BaCoO<sub>2</sub> (Cmmm) by r²SCAN+U -> unit cell volume (8 atoms) 123.8 Å³
Ba<sub>2</sub>TmGaSe<sub>5</sub> (Cmc2<sub>1</sub>) by r2SCAN -> unit cell volume 1057 Å³, number of formula units Z 4
ZrRuSi (P2<sub>1</sub>/m) by r²SCAN+rVV10 -> unit cell volume (Z = 2) 96.23 Å³
PbSnSSe (C2/m) by PBEsol -> unit cell volume 414.9 Å³, number of formula units Z 4
sulfur(VI) oxide (P2<sub>1</sub>/c) by HSE06+D3(BJ) -> unit cell volume (Z = 4) 213.2 Å³
In<sub>2</sub>Ga<sub>3</sub>N<sub>5</sub> (R3m) by GFN1-xTB (tight binding) -> unit cell volume (hexagonal axes) 433.7 Å³, number of formula units Z 3, volume per atom 14.46 Å³
RbCu2VS4 (Ama2) by r²SCAN+rVV10+SOC -> unit cell volume (Z = 4) 708.4 Å³
Na<sub>2</sub>ZnO<sub>2</sub> (Pbcn) by r2SCAN -> unit cell volume 258.4 Å³, number of formula units Z 4